r²SCAN run on Nd-Zn-Sn compound Nd2Zn5Sn [Cmcm] finished: resistivity ρ at 300 K = 56.0 uOhm cm
r²SCAN run on BaTixSn1−xO3 (x = 0.095) [Pm-3m], disordered solid solution finished: mixing enthalpy = -0.9 meV per atom, regular solution parameter Ω = -0.049 eV per shared site, mass density = 7.07 g/cm^3, relative volume of mixing ΔV_mix/V_Vegard = 0.0 %
r²SCAN run on Ca-Pt-Zn-Al compound Ca2Pt4Zn3Al [P-4m2] finished: optical reflectivity R at 450 nm = 57 %, optical reflectivity R at 550 nm = 66 %, optical reflectivity R at 633 nm = 68 %, optical reflectivity R at 650 nm = 67 %
PBEsol run on TiNb2B4 [Immm] finished: resistivity ρ at 300 K = 8.9 uOhm cm
r²SCAN run on silver gold selenide Ag5AuSe4 [C2/m] finished: ω_p = 1.27 eV, rms electron group velocity at E_F = 2.59 ×10⁵ m/s, resistivity–mean free path product (ρλ) = 85.8 ×10⁻¹⁶ Ω m², minimum plasma frequency = 0.98 eV, largest principal value of ω_p = 1.62 eV, resistivity–mean free path product along the best axis = 55.9 ×10⁻¹⁶ Ω m²
r²SCAN run on Sr-Co-In compound SrCo2In9 [P6/mmm] finished: wavelength of the reflectance dip = 570 nm, minimum reflectance of the dip = 60 %
r2SCAN+U run on Ba2MgV2Si4O14 [P1] finished: elastic tensor component C11 = 193 GPa, elastic tensor component C12 = 59.1 GPa, elastic tensor component C13 = 34.9 GPa, elastic tensor component C22 = 182 GPa, elastic tensor component C23 = 39.9 GPa, elastic tensor component C33 = 114 GPa
r²SCAN run on Ta-Ni compound Ta2Ni7 [C2/m] finished: elastic tensor component C11 = 438 GPa, elastic tensor component C12 = 176 GPa, elastic tensor component C13 = 136 GPa, elastic tensor component C22 = 407 GPa, elastic tensor component C23 = 168 GPa, elastic tensor component C33 = 444 GPa